DFT results

With DFT (r2SCAN), we obtain for orthorhombic ScRuCuIn (space group #47) a ΔE_f of -0.33 eV atom⁻¹.

With DFT (r2SCAN), we obtain for hexagonal Y4AuC2Bi (space group #187) (remark: metallic, and in good metals electrons carry most of the heat) a ratio of bulk modulus to shear modulus of 1.92, a compressional wave velocity of 4.42 km/s, a transverse speed of sound of 2.45 km/s, a Debye-averaged speed of sound of 2.73 km/s, a T_D of 291 K and a κ_ph,min of 0.67 W/(m K).

Calculations on triclinic K2Nb4O11 (space group #2) with DFT (r2SCAN) yield a modulus of rigidity of 91 GPa and a Young modulus of 231 GPa.

With PBEsol+DMFT, we obtain for a Ni atom occupying a Fe lattice site (NiFe) in full-Heusler FeCo2Ge (x_Ni = 12.5%) a largest local d moment surviving at long times in the paramagnet of 2.588 μ_B and a largest instantaneous d-shell magnetic moment of 2.776 μ_B.

Calculations on orthorhombic Cu2NiO3(100) surface (space group #59) (film 3.9 angstroms in thickness) with PBEsol+DMFT (remark: not the ground state) yield a theoretical energy band gap of 2.77 eV.

With r²SCAN with HSE06 band edges, we obtain for a Cr atom occupying a Sc lattice site (CrSc) in rhombohedral Lu3ScO6 (space group #148) (3a site at x = 0, y = 0, z = 0, growth conditions giving the lowest defect formation energy) (remark: Its formation energy is below zero at every Fermi level, so either the crystal takes up this defect in bulk, or a competing phase that would limit it isn't listed) a formation energy for E_F in the middle of the band gap of -0.22 eV.

With DFT (r2SCAN), we obtain for rhombohedral CaNi2Si (space group #166) a ΔE_f of -0.54 eV atom⁻¹.

With DFT (r2SCAN), we obtain for MnAuZn2 (space group Fm-3m) a Mn 3d projected DOS at the Fermi level (states/eV per Mn atom) of 0.41, an Au 5d projected DOS at the Fermi level (states/eV per Au atom) of 0.078 and a Zn 3d projected DOS at the Fermi level (states/eV per Zn atom) of 0.005.

With HSE06 + spin-orbit coupling, we obtain for a MgS/GaAs heterostructure, strained to GaAs (110) (remark: this method failed a lab check: barrier for electrons) a CBO (GaAs − MgS) of -0.532 eV.

With DFT (r2SCAN), we obtain for tetragonal ScNi4Ge2 (space group #136) a bulk modulus B of 166 GPa.

Calculations on CoNiAs2 (space group P-3m1) with DFT (r2SCAN) yield a reflectance at a wavelength of 450 nm of 39 %, a reflectance at a wavelength of 550 nm of 53 %, a reflectance at a wavelength of 633 nm of 58 % and a reflectance at a wavelength of 650 nm of 59 %.

With DFT (r2SCAN), we obtain for cubic TiCoPtIn (space group #216) a N(E_F) of 0.24 per eV per atom.

With DFT (r2SCAN), we obtain for trigonal Yb3P6O6N8 (space group #147) (evaluated at temperature T = 600 K) a median group velocity of heat-carrying phonons along the direction of highest thermal conductivity of 1.4 km/s and a median τ_ph (heat carriers, highest-κ direction) of 0.53 ps.

Calculations on α-GeS (+3.6% [100]/[010] shear strain) with r²SCAN+rVV10 yield a mean nearest-neighbor separation of 2.422 angstrom, a shortest S–neighbor distance in the first coordination shell of 2.422 angstrom and a longest S bond length in the first coordination shell of 2.435 angstrom.

With r²SCAN+rVV10, we obtain for monoclinic Ba2AlGeP (space group #11) (evaluated at temperature T = 300 K) a wavenumber below which modes carry 50% of the heat in a polycrystal with 100 nm grains of 52 1/cm and a wavenumber below which modes carry 90% of the heat in a polycrystal with 100 nm grains of 117 1/cm.

Calculations on conduction-band electrons in wurtzite CdO with r²SCAN + spin-orbit coupling (remark: The undoped crystal's own electrons and holes change the coefficient by 10 μV/K or more up to 10¹⁸ per cm³ at 600 K and up to 10¹⁹ at 900 K, and the second set's often at heavier doping and lower temperature too. Those values hang on the gap, and on giving electrons and holes the same relaxation time. r2SCAN usually makes a gap too narrow. HSE06 gives these bands a gap of 1.10 eV) yield a thermoelectric power (TEP) at 600 K with doping of 1e+18 per cubic centimetre of -136 μV K⁻¹ and a thermoelectric power (TEP) at 600 K with doping of 1e+19 per cubic centimetre of -113 μV K⁻¹.

With r²SCAN with HSE06 band edges, we obtain for Cl on O's site in monoclinic GaAlO3 (space group C2/m) (site 4i at 0.17 0 0.62, in the growth that favours it most) (remark: further charges may be stable) a formation energy at the VBM for charge state +1 of -1.32 eV and a formation energy at the VBM for charge state -1 of 9.04 eV.

With a dielectric-dependent hybrid + spin-orbit coupling, we obtain for a NaTaxNb1−xO3 (x = 0.25)/SrTiO3 heterostructure, strained to NdGaO3 (001) (remark: this method failed a lab check: barrier for electrons) a CBO (SrTiO3 − NaTa0.25Nb0.75O3) of 0.255 eV.

With DFT (r2SCAN), we obtain for orthorhombic Mg2Pd5P (space group #55) an occupation n_4d per Pd atom of 9.4, an occupied Pd 4d band centre relative to E_F of -3.42 eV, an occupation n_3p per P atom of 3.7 and an occupied P 3p band centre relative to E_F of -5.13 eV.

With r²SCAN+rVV10, we obtain for rhombohedral Mg3Sc2O6 (space group #160) a hole conductivity effective mass (directional harmonic mean) of 1.399 m_e.

Calculations on TiNbCP (space group P63mc) with DFT (r2SCAN) yield a bulk modulus B of 216 GPa.

With r²SCAN+rVV10, we obtain for monoclinic SiSe (space group #5) an interband absorption edge of 0.35 eV, an opaque-surface solar absorptance α_sol of 78 %, a light transmittance τ_v of a 10 nm layer of 79 %, a width of the energy range where the principal components of Re ε differ in sign of 0.00 eV and a mean imaginary dielectric constant ε₂ due to interband transitions at wavelengths of 800 to 2500 nm of 1.5.

Calculations on monoclinic RhAg2F8(100) surface (space group #12) (film 4.8 angstroms in thickness) with AM05 yield a net magnetic moment μ of 0.18 μB/atom.

Calculations on P4/mmm TaRu(101) on P-43m Cu3TaS4(110) with r²SCAN+rVV10 (remark: this method failed a lab check: work of separation) yield an interface separation energy of 2.29 J/m2.